compound	symmetry	functional	remark	result
tetragonal LiNi2FeO4	I4/mmm	HSE06	-	total spin moment 0.00 μB/formula unit
tetragonal FePt5	P4/mmm	r²SCAN+SOC	-	total magnetic moment 4.05 μB/formula unit
hexagonal RbVBr3	P63/mmc	r²SCAN+U+rVV10	-	magnetic moment 0.00 μB per formula unit
CeNiGa2	Cmmm	BEEF-vdW	the magnetic order is undecided	magnetic moment 0.90 μB per formula unit